Calculated properties

Cs3Ir2H9 in P63/mmc; r2SCAN shifted to the HSE06 gap; refractive index perpendicular to the c axis at 589 nm: 1.80; refractive index n in the crystallographic c direction at λ = 589 nm: 1.96
MgO in Fm-3m, B-on-Mg substitution paired with a Ti-on-Mg substitution; HSE (remark: B_Mg–Ti_Mg(-2) has rearranged away from the named sites; the host may rearrange around B_Mg–Ti_Mg(-2); some electrons of B_Mg–Ti_Mg(-2) may be the host's own; B_Mg–Ti_Mg can rearrange into a lower defect; some electrons of B_Mg(-2) may be the host's own); complex binding energy (positive means attraction) for B_Mg′′ + Ti_Mg× → (B_Mg-Ti_Mg)′′: 1.28 eV
Ag5PSe4Cl2 in Amm2; r²SCAN; mean Bader atomic volume of silver: 21.2 Å3; mean Bader atomic volume of phosphorus: 15.3 Å3; mean Bader atomic volume of selenium: 27.4 Å3; mean Bader atomic volume of chlorine: 26.2 Å3
Co₂PdRhO₆ in R3; r2SCAN+U shifted to the HSE06 gap; long-wavelength index of refraction: 3.45; electronic dielectric constant: 11.9; index of refraction at 589 nm: 5.15; long-wavelength refractive-index anisotropy: 0.158; refractive-index anisotropy at 589 nm: 1.274; photon energy at which the direct absorption coefficient reaches 1 μm⁻¹: 1.92 eV